Computed values

niobium selenide (Nb9Se) in C2/m / r²SCAN+rVV10 / unit cell volume (Z = 4): 712.0 Å³
Sr2Cu2CoO2S2 in I4/mmm / DFT (r2SCAN) / unit cell volume (Z = 2): 282.4 Å³ / volume per atom: 15.69 Å³
rock-salt gallium arsenide / PET-MAD-S 1.6 (machine-learned potential) / volume of the unit cell: 150.9 Å³ / number of formula units Z: 4 / volume per atom: 18.87 Å³
florenskyite (TiFeP) / DFT (r2SCAN) / volume of the conventional unit cell: 146.3 Å³ / number of formula units Z: 4
V6IrGa in Amm2 / DFT (r2SCAN) / unit cell volume: 213.8 Å³ / number of atoms in the cell: 16
cerium zinc nickel nitride (Ce2ZnNiN) in P4/mmm / rMS-RPBEl / conventional cell volume: 91.27 Å³ / number of atoms in the cell: 5
Zr2NbCN2 in I4mm / SevenNet-l3i5 (machine-learned potential) / conventional cell volume (Z = 2): 145.7 Å³ / volume per atom: 12.14 Å³
BaSr3Mg4 intermetallic in Im-3m / vdW-DF3-opt2 / volume of the unit cell: 585.5 Å³ / number of formula units Z: 2